BaSr$_2$ZnSi$_2$O$_8$ [P$\bar{3}$m1, no. 164] by PBEsol → cell volume V 182.2 Å³, number of formula units Z 1
ordered CsMg$_{0.5}$Cd$_{0.5}$Sb$_{0.75}$As$_{0.25}$ [Fmm2, no. 42] by PET-OMat-S (machine-learned potential) → cell volume V (48 atoms) 1756 Å³, volume per atom 36.59 Å³